First-principles data

According to r²SCAN, hexagonal Al5BaSr2 (P6_3/mmc, no. 194) has a volume-normalised absorption cross-section of a small spherical particle in water over 400–700 nm of 17 μm²/μm³ and a volume-normalised absorption cross-section of a small spherical particle in water over 700–1350 nm of 5.9 μm²/μm³. According to r²SCAN, V4AlC2P (P-6m2) has a volume-normalised absorption cross-section of a small spherical particle in water over 400–700 nm of 12 μm²/μm³ and a volume-normalised absorption cross-section of a small spherical particle in water over 700–1350 nm of 4.0 μm²/μm³.